{"formula": "triclinic C23H40N2O5", "sg": "#1", "xc": "r2SCAN+rVV10", "volume [Å³ per atom]": 8.5}
{"formula": "Cs2PtF6", "sg": "Fm-3m", "xc": "rev-vdW-DF2", "calculated band gap [eV]": 2.80}